First-principles data

Substitutional Dy on the Y site (DyY) in YBiO4 (P2/c, No. 13) (equilibrated with the crystal's decomposition phases) was studied in r²SCAN with HSE06 band edges, where its energy of defect formation with the Fermi level at the gap centre equals 0.06 eV.